## Tl2BeIn4F8 (P-4n2), carriers: holes
HSE06 results
mh* in the lightest direction (HSE06): 1.54 mₑ
mh* in the heaviest direction (HSE06): 2.64 mₑ
HSE06 hole DOS mass: 1.86 mₑ
assured HSE06 hole DOS effective mass: 1.86 mₑ
Nv*K* for holes (HSE06): 1.1
assured hole Fermi surface complexity factor (HSE06): 1.1